Calculated properties

Q: What does r²SCAN give for W2Cr in I4/mmm?
A: The absorption cross section per particle volume (C_abs/V) for a small sphere immersed in water, 400 to 700 nm is 9.4 μm²/μm³ and the absorption cross section per particle volume (C_abs/V) for a small sphere immersed in water, 700 to 1350 nm is 4.3 μm²/μm³.

Q: What does r²SCAN give for hexagonal close-packed rhodium?
A: The absorption cross section per particle volume (C_abs/V) for a small sphere immersed in water, 400 to 700 nm is 6.4 μm²/μm³ and the absorption cross section per particle volume (C_abs/V) for a small sphere immersed in water, 700 to 1350 nm is 1.8 μm²/μm³.

Q: What does r²SCAN give for monoclinic Cu4Zn5Ga in C2/m, monoclinic?
A: The absorption cross section per particle volume (C_abs/V) for a small sphere immersed in water, 400 to 700 nm is 15 μm²/μm³ and the absorption cross section per particle volume (C_abs/V) for a small sphere immersed in water, 700 to 1350 nm is 2.4 μm²/μm³.

Q: What does r²SCAN give for Ba3Pt2Ag2Zn4 in P-3m1?
A: The absorption cross section per particle volume (C_abs/V) for a small sphere immersed in water, 400 to 700 nm is 24 μm²/μm³ and the absorption cross section per particle volume (C_abs/V) for a small sphere immersed in water, 700 to 1350 nm is 7.1 μm²/μm³.

Task: estimate the r²SCAN result for hexagonal LuCuAl in P-62m, hexagonal.
Answer: absorption cross section per particle volume (C_abs/V) for a small sphere immersed in water, 400 to 700 nm 16 μm²/μm³ and absorption cross section per particle volume (C_abs/V) for a small sphere immersed in water, 700 to 1350 nm 5.8 μm²/μm³

Q: What does r²SCAN give for cubic TiTaNbPd in F-43m, cubic?
A: The absorption cross section per particle volume (C_abs/V) for a small sphere immersed in water, 400 to 700 nm is 9.6 μm²/μm³ and the absorption cross section per particle volume (C_abs/V) for a small sphere immersed in water, 700 to 1350 nm is 2.7 μm²/μm³.

Q: What does r²SCAN give for cubic Co7Ru in Fm-3m, cubic?
A: The absorption cross section per particle volume (C_abs/V) for a small sphere immersed in water, 400 to 700 nm is 12 μm²/μm³ and the absorption cross section per particle volume (C_abs/V) for a small sphere immersed in water, 700 to 1350 nm is 3.7 μm²/μm³.

Q: What does r²SCAN give for SrCu2 in P6/mmm?
A: The absorption cross section per particle volume (C_abs/V) for a small sphere immersed in water, 400 to 700 nm is 25 μm²/μm³ and the absorption cross section per particle volume (C_abs/V) for a small sphere immersed in water, 700 to 1350 nm is 9.3 μm²/μm³.

Q: What does r²SCAN give for orthorhombic TiWGe in Pnma, orthorhombic?
A: The absorption cross section per particle volume (C_abs/V) for a small sphere immersed in water, 400 to 700 nm is 12 μm²/μm³ and the absorption cross section per particle volume (C_abs/V) for a small sphere immersed in water, 700 to 1350 nm is 4.9 μm²/μm³.

Task: estimate the r²SCAN result for orthorhombic AgAu4In in Cmmm, orthorhombic.
Answer: absorption cross section per particle volume (C_abs/V) for a small sphere immersed in water, 400 to 700 nm 28 μm²/μm³ and absorption cross section per particle volume (C_abs/V) for a small sphere immersed in water, 700 to 1350 nm 1.8 μm²/μm³

Task: estimate the r²SCAN result for orthorhombic YHf2P3 in Immm, orthorhombic.
Answer: absorption cross section per particle volume (C_abs/V) for a small sphere immersed in water, 400 to 700 nm 16 μm²/μm³ and absorption cross section per particle volume (C_abs/V) for a small sphere immersed in water, 700 to 1350 nm 13 μm²/μm³

Task: estimate the r²SCAN result for rhombohedral BaCaMg2In4 in R-3m, rhombohedral.
Answer: absorption cross section per particle volume (C_abs/V) for a small sphere immersed in water, 400 to 700 nm 16 μm²/μm³ and absorption cross section per particle volume (C_abs/V) for a small sphere immersed in water, 700 to 1350 nm 3.7 μm²/μm³

Task: estimate the r²SCAN result for K2TaTe3O12 in R-3m.
Answer: absorption cross section per particle volume (C_abs/V) for a small sphere immersed in water, 400 to 700 nm 3.0 μm²/μm³ and absorption cross section per particle volume (C_abs/V) for a small sphere immersed in water, 700 to 1350 nm 9.0 μm²/μm³

Task: estimate the r²SCAN result for orthorhombic YbCu2 in Imma, orthorhombic.
Answer: absorption cross section per particle volume (C_abs/V) for a small sphere immersed in water, 400 to 700 nm 22 μm²/μm³ and absorption cross section per particle volume (C_abs/V) for a small sphere immersed in water, 700 to 1350 nm 4.6 μm²/μm³

Task: estimate the r²SCAN result for hexagonal Pd3Cu3Ag in P63/m, hexagonal.
Answer: absorption cross section per particle volume (C_abs/V) for a small sphere immersed in water, 400 to 700 nm 18 μm²/μm³ and absorption cross section per particle volume (C_abs/V) for a small sphere immersed in water, 700 to 1350 nm 4.9 μm²/μm³

Q: What does r²SCAN give for monoclinic Ca2Rh3P2 in C2/m, monoclinic?
A: The absorption cross section per particle volume (C_abs/V) for a small sphere immersed in water, 400 to 700 nm is 19 μm²/μm³ and the absorption cross section per particle volume (C_abs/V) for a small sphere immersed in water, 700 to 1350 nm is 6.2 μm²/μm³.

Q: What does r²SCAN give for YbTl in Pm-3m?
A: The absorption cross section per particle volume (C_abs/V) for a small sphere immersed in water, 400 to 700 nm is 17 μm²/μm³ and the absorption cross section per particle volume (C_abs/V) for a small sphere immersed in water, 700 to 1350 nm is 5.4 μm²/μm³.

Task: estimate the r²SCAN result for trigonal Ti2Nb4Mo3 in P-3m1, trigonal.
Answer: absorption cross section per particle volume (C_abs/V) for a small sphere immersed in water, 400 to 700 nm 12 μm²/μm³ and absorption cross section per particle volume (C_abs/V) for a small sphere immersed in water, 700 to 1350 nm 4.2 μm²/μm³

Q: What does r²SCAN give for tetragonal Sr2Pt4AlSi3 in P-4m2, tetragonal?
A: The absorption cross section per particle volume (C_abs/V) for a small sphere immersed in water, 400 to 700 nm is 28 μm²/μm³ and the absorption cross section per particle volume (C_abs/V) for a small sphere immersed in water, 700 to 1350 nm is 5.5 μm²/μm³.

Q: What does r²SCAN give for orthorhombic ScPdIn2 in Cmcm, orthorhombic?
A: The absorption cross section per particle volume (C_abs/V) for a small sphere immersed in water, 400 to 700 nm is 16 μm²/μm³ and the absorption cross section per particle volume (C_abs/V) for a small sphere immersed in water, 700 to 1350 nm is 5.4 μm²/μm³.

Task: estimate the r²SCAN result for rhombohedral Hf4RhIr2 in R-3m, rhombohedral.
Answer: absorption cross section per particle volume (C_abs/V) for a small sphere immersed in water, 400 to 700 nm 16 μm²/μm³ and absorption cross section per particle volume (C_abs/V) for a small sphere immersed in water, 700 to 1350 nm 6.5 μm²/μm³

Task: estimate the r²SCAN+rVV10 result for rhombohedral BaHf4S8 in R-3m, rhombohedral.
Answer: absorption cross section per particle volume (C_abs/V) for a small sphere immersed in water, 400 to 700 nm 3.5 μm²/μm³ and absorption cross section per particle volume (C_abs/V) for a small sphere immersed in water, 700 to 1350 nm 17 μm²/μm³

Q: What does r²SCAN give for V5Mo4Ni in P4/mmm?
A: The absorption cross section per particle volume (C_abs/V) for a small sphere immersed in water, 400 to 700 nm is 10 μm²/μm³ and the absorption cross section per particle volume (C_abs/V) for a small sphere immersed in water, 700 to 1350 nm is 3.5 μm²/μm³.

Task: estimate the r²SCAN result for orthorhombic HfTi4Al in Cmmm, orthorhombic.
Answer: absorption cross section per particle volume (C_abs/V) for a small sphere immersed in water, 400 to 700 nm 13 μm²/μm³ and absorption cross section per particle volume (C_abs/V) for a small sphere immersed in water, 700 to 1350 nm 4.1 μm²/μm³